DFT results

[PBEsol] TaO2F in Imma: unit-cell volume (Z = 4) = 242.7 Å³
[PET-MAD-S 1.6 (machine-learned potential)] La3Y3P2S4 in Cm, no. 8: volume of the unit cell = 576.3 Å³, number of formula units Z = 2
[PBE+D3] zincblende BP: cell volume = 92.87 Å³, number of atoms in the cell = 8, volume per atom = 11.61 Å³
[r2SCAN+rVV10] KLiReBr6 in P-31c, no. 163: unit cell volume = 554.0 Å³, number of formula units Z = 2, volume per atom = 30.78 Å³
[vdW-DF-cx] Tl2SbF5 in P4mm: cell volume (Z = 1) = 194.3 Å³, volume per atom = 24.29 Å³
[r2SCAN] InCu3S2 in C2/m, no. 12: unit cell volume (Z = 4) = 428.5 Å³
[WC] SiGe2N4 in R3m, no. 160: unit cell volume (hexagonal axes, 42 atoms) = 403.9 Å³, volume per atom = 9.617 Å³
[revPBE+D3(BJ)] Na3K2F5 in R-3m, no. 166: cell volume V (hexagonal axes) = 459.6 Å³, number of formula units Z = 3
[PBEsol] NaMoCl6 in R-3, no. 148: conventional cell volume (hexagonal axes, 24 atoms) = 595.5 Å³
[PET-OMAD-S (machine-learned potential)] AlWCAs in P3m1, no. 156: cell volume V (4 atoms) = 64.23 Å³, volume per atom = 16.06 Å³
[PBEsol] PbZnSe2 in Pmc21, no. 26: unit cell volume (8 atoms) = 231.7 Å³
[r2SCAN+U] Tl2TiO3 in Pnma, no. 62: volume of the unit cell = 466.6 Å³, number of formula units Z = 4
[r2SCAN] Ca2PO3N in Pnma, no. 62: unit-cell volume = 344.4 Å³, number of formula units Z = 4
[r2SCAN] Na5Ag3F8 in R-3m: conventional cell volume (hexagonal axes, 48 atoms) = 633.6 Å³
[GFN1-xTB (tight binding)] GaAlP2 in P-4m2: unit cell volume (4 atoms) = 87.66 Å³, volume per atom = 21.91 Å³
[r2SCAN] Ag2Zn3O4 in P-3m1, no. 164: cell volume (Z = 1) = 101.0 Å³
[HSE06] Sr4MgIn3 in R-3m, no. 166: unit cell volume (hexagonal axes) = 823.3 Å³, number of formula units Z = 3
[r2SCAN] V2PdAu5 in I4/mmm: volume of the unit cell = 267.1 Å³, number of atoms in the cell = 16
[PBEsol] ordered Sn0.5Si0.25Ge0.25O2 in I-4m2, no. 119: unit cell volume = 266.3 Å³, number of atoms in the cell = 24
[PBEsol] Y3AsS2 in P-3m1: volume of the conventional unit cell = 128.9 Å³, number of formula units Z = 1, volume per atom = 21.48 Å³
[PET-OMat-S (machine-learned potential)] Mn2NiCuSb2 in R3m, no. 160: unit cell volume (hexagonal axes) = 326.3 Å³, number of atoms in the cell = 18
[r2SCAN] Zr5Sb3N in P63/mcm, no. 193: cell volume = 354.8 Å³, number of formula units Z = 2
[PET-OMAD-S+D3(BJ) (machine-learned potential)] Bi4Sb2Te9 in C2/m, no. 12: conventional cell volume = 927.6 Å³, number of atoms in the cell = 30
[AM05] NaCu2AsSe4 in P-42m, no. 111: unit-cell volume = 190.4 Å³, number of formula units Z = 1